Calculated properties

## triclinic In4Ga2Bi3 [No. 2]
r2SCAN+rVV10 results
remark: metallic, and in good metals electrons carry most of the heat
bulk over shear modulus: 6.21
longitudinal sound speed: 2.30 km/s
transverse sound speed: 0.84 km/s
mean sound speed: 0.95 km/s
Debye temperature: 94 K
minimum lattice thermal conductivity: 0.25 W/(m K)

## zinc-blende MgSe [F-43m], interstitial H
hybrid DFT (HSE06) results
transition level above valence band (+1/-1): 2.09 eV
transition level below conduction band (+1/-1): 1.57 eV

## rhombohedral Zr3Ni4 [No. 148]
DFT (r2SCAN) results
theoretical band gap: 0.00 eV

## cubic BaZrO3(100)/cubic IrP3(100) stack
r2SCAN+rVV10 results
work of separation: 1.12 J/m²
shortest distance across: 1.60 Å
interface dipole: -3.39 eV

## monoclinic CuCd2InSe4 [No. 8], (010) in-plane biaxial strain of +1%
SevenNet-0 (machine-learned potential) results
lowest optical phonon at the zone centre (negative if imaginary): 33.95 cm⁻¹

## monoclinic Ca2P2S6 [No. 14], Se incorporated on the S sublattice (SeS), 4e site at (0.27, 0.69, 0.95), most favorable growth conditions for the defect
r2SCAN with HSE06 band edges results
remark: further charges may be stable
formation energy with Fermi level at valence band top (charge +2): -0.56 eV
formation energy with Fermi level at valence band top (charge +1): -0.39 eV
formation energy with Fermi level at valence band top (charge 0): 0.01 eV

## Bi2O2S [Pnnm]
derived from AMSET without the carriers' screening of phonons (r2SCAN's bands fitted to HSE06's, with spin-orbit coupling), and from the phonons' Boltzmann equation (r2SCAN+rVV10) results
peak figure of merit with electrons at 600 K for the lattice scaled from 300 K: 0.145

## amorphous Zr0.1818Al0.1818O0.6364, C interstitial defect (C(i))
hybrid DFT (HSE06) results
remark: this method failed its lab check; a learned potential made the glass
standard deviation over sites of the transition level above valence band (+1/-2): 0.22 eV
standard deviation over sites of the transition level above valence band (+2/-4): 0.21 eV

## Heusler Co2MnSb [No. 225]
DFT (r2SCAN) results
nearest neighbours (Co–Mn): 2.59 Å
nearest neighbours (Co–Sb): 2.59 Å

## tetragonal Ga2TeSe4 [No. 87]
r2SCAN+rVV10 results
mean on site force constant (Ga): 154 N/m
mean on site force constant (Te): 79 N/m
mean on site force constant (Se): 121 N/m

## Lu on a ZnSe(001) substrate
DFT (r2SCAN) results
interface energy: -2.99 J/m²

## CaCu4P2 [R-3m], (0001) surface
DFT (r2SCAN) results
surface energy: 1.01 J/m²